Simulation summary

- TiTaGe2 (space group P4mm): PET-MAD-S 1.6 (machine-learned potential) lowest optical-branch frequency at the BZ center (negative for an imaginary mode) 112.6 cm⁻¹
- LiYSe₂ (space group No. 166): PBEsol lowest optical-branch frequency at the BZ center (negative for an imaginary mode) 130.2 cm⁻¹, ε∞ (isotropic average) 7.166, directionally averaged linear coefficient of thermal expansion (CTE) at 300 K 20.73 ppm/K, linear thermal expansivity normal to the c-axis at 300 K 16.59 ppm/K, CTE ∥ c at 300 K 29.02 ppm/K, Grüneisen γ(300 K) 1.567
- alpha-tantalum hemicarbide (space group No. 164), pressure: 9 GPa: rev-vdW-DF2 lowest optical-branch frequency at the BZ center (negative for an imaginary mode) 134.0 cm⁻¹
- HfNbB₂ (space group No. 166), in the unit cell of HfNbC₂: PBEsol lowest optical-branch frequency at the BZ center (negative for an imaginary mode) 219.2 cm⁻¹, phonon contribution to the basal-plane electrical resistivity at 300 K 5.637 μΩ·cm, phonon-induced electrical resistivity in the c direction at 300 K 5.678 μΩ·cm, electron-phonon interaction constant lambda 0.271, electron MFP at 300 K 17.34 nm
- C15 ZrV2 (space group Fd-3m): PBEsol lowest optical-branch frequency at the BZ center (negative for an imaginary mode) 130.6 cm⁻¹
- ScGaN₂ (space group No. 156): PBEsol lowest optical-branch frequency at the BZ center (negative for an imaginary mode) 94.35 cm⁻¹, mean phonon thermal conductivity κph at a temperature of 300 K 51.36 W/(m K), lattice thermal conductivity κ⊥ (normal to c) at 300 K 60.70 W/(m K), κL along the c axis at 300 K 32.67 W/(m K), Tr(κL)/3 at 300 K with zero isotopic mass variance 53.44 W/(m K)
- BAl₂P₂As (space group No. 156): PBEsol lowest optical-branch frequency at the BZ center (negative for an imaginary mode) 86.34 cm⁻¹, mean phonon thermal conductivity κph at a temperature of 300 K 41.93 W/(m K), lattice thermal conductivity κ⊥ (normal to c) at 300 K 45.91 W/(m K), κL along the c axis at 300 K 33.97 W/(m K), Tr(κL)/3 at 300 K with zero isotopic mass variance 42.20 W/(m K)
- wurtzite BP (space group P63mc), at 3 GPa: GFN1-xTB (tight binding) lowest optical-branch frequency at the BZ center (negative for an imaginary mode) 190.1 cm⁻¹